Computed values

Within r2SCAN+rVV10, Fm-3m HoAs(100) on Pm-3m Fe4N(100) is found to have a work of separation of 2.48 J/m², a shortest distance across of 2.37 Å and a contact potential of -0.14 eV.
Within r2SCAN+rVV10, Pnma TiSi(001) on I-42d ZnSnSb2(101) (remark: this method failed a lab check: work of separation) is found to have a work of separation of 1.50 J/m².
Within r2SCAN+rVV10, a rock-salt ThP(100)/cubic CoSi₂(110) stack is found to have a work of separation of 2.12 J/m², a shortest distance across of 2.47 Å and a contact potential of -2.15 eV.
a cubic La(111)/hexagonal AlN(101̄0) stack was studied in r2SCAN+rVV10 (remark: this method failed a lab check: work of separation), where its work of separation equals 2.51 J/m².
an orthorhombic AlGaN₂(100) [wurtzite (11-20)]/cubic GaP(110) stack was studied in r2SCAN+rVV10, where its work of separation equals 1.39 J/m², its shortest distance across equals 1.79 Å and its interface dipole equals -0.327 eV.
a fcc Al(110)/hexagonal GaN(112̄0) stack, coincidence cell 2 was studied in r2SCAN+rVV10 (remark: this method failed a lab check: work of separation), where its work of separation equals 2.01 J/m².
Fm-3m RbBr(100) on P2/c InNbO4(11-1) was studied in r2SCAN+rVV10, where its work of separation equals 0.456 J/m², its shortest distance across equals 2.71 Å and its interface dipole equals -1.54 eV.
an orthorhombic SrBi₂Ta₂O₉(110)/hexagonal BeO(101̄0) stack was studied in r2SCAN+rVV10, where its work of separation equals 0.96 J/m², its shortest distance across equals 1.58 Å and its interface dipole equals -0.61 eV.
a fcc Cu(100)/CrB-type NiB(010) stack was studied in r2SCAN+rVV10, where its work of separation equals 3.05 J/m², its shortest distance across equals 2.15 Å and its contact potential equals -0.637 eV.
Within r2SCAN+rVV10, a hexagonal WSe₂(0001)/trigonal La₂O₃(0001) stack, coincidence cell 2 is found to have a work of separation of 0.354 J/m², a shortest distance across of 3.12 Å and an interface dipole of 0.0218 eV.
Within r2SCAN+rVV10, Fm-3m Cu(111) on P-31c Ti6O(0001) is found to have a work of separation of 4.10 J/m², a shortest distance across of 2.46 Å and a contact potential of 0.24 eV.
P63/mmc Ti(0001) on P4/nmm BiOCl(001), fit 2 was studied in r2SCAN+rVV10 (remark: this method failed a lab check: work of separation), where its work of separation equals 1.84 J/m².
Within r2SCAN+rVV10, a tetragonal TeO₂(110)/cubic Si(111) stack is found to have a work of separation of 2.21 J/m², a shortest distance across of 1.67 Å and an interface dipole of -0.929 eV.
a β-W(100)/cubic LuS(100) stack was studied in r2SCAN+rVV10, where its work of separation equals 2.46 J/m², its shortest distance across equals 2.60 Å and its contact potential equals 2.68 eV.
Within r2SCAN+rVV10, a rock-salt MgO(100)/trigonal Ge₂Sb₂Te₅(0001) stack is found to have a work of separation of 0.324 J/m², a shortest distance across of 3.39 Å and an interface dipole of -0.0629 eV.
Within r2SCAN+rVV10, a cubic VN(100)/cubic Cs₂TeCl₆(100) stack (remark: this method failed a lab check: work of separation) is found to have a work of separation of 0.227 J/m².